Calculated properties

NbZn2Tl (space group P4/mmm); MS-B86bl; unit cell volume 68.88 Å³; number of formula units Z 1
TaHS2 (space group P63/mmc); rev-vdW-DF2; unit cell volume 121.1 Å³; number of atoms in the cell 8
LaH2Br (space group C2/m); HSE06+D3; unit cell volume (16 atoms) 299.4 Å³; volume per atom 18.72 Å³
Ga3Al2P2Sb3 (space group R3m); optB88-vdW; unit cell volume (hexagonal axes, 30 atoms) 795.4 Å³
La2YRu (space group Pnma); DFT (r2SCAN); unit cell volume 472.0 Å³; number of formula units Z 4; volume per atom 29.50 Å³
BiInSe3 (space group Pnma); DFT (PBEsol); unit cell volume 539.6 Å³; number of atoms in the cell 20; volume per atom 26.98 Å³
YPSe (space group P21/m); DFT (r2SCAN); unit cell volume (6 atoms) 127.9 Å³
In3Al2P2As3 (space group Imm2); PET-MAD-S 1.6+D3(BJ) (machine-learned potential); unit cell volume (20 atoms) 493.7 Å³; volume per atom 24.69 Å³
haydeeite (Cu3Mg(OH)6Cl2); revTPSS; unit cell volume 195.3 Å³; number of atoms in the cell 18
HfNb2C2 (space group R-3m); DFT (r2SCAN); unit cell volume (hexagonal axes, 15 atoms) 201.8 Å³
Zr5In2Sn (space group I4/mmm); DFT (r2SCAN); unit cell volume (Z = 2) 354.7 Å³
La4NiGe3 (space group Pmm2); DFT (r2SCAN); unit cell volume 210.0 Å³; number of formula units Z 1
YCuIn (space group P63/mmc); MACE-MPA-0 (machine-learned potential); unit cell volume (Z = 2) 131.6 Å³; volume per atom 21.93 Å³
Mg3CdH5F3 (space group Amm2); SevenNet-0 (machine-learned potential); unit cell volume (Z = 2) 288.6 Å³; volume per atom 12.02 Å³
TaMnNi2 (space group I4/mmm); MS-B86bl; unit cell volume 99.76 Å³; number of atoms in the cell 8
AgCu (space group Pm-3m); DFT (PBEsol); unit cell volume (Z = 1) 28.07 Å³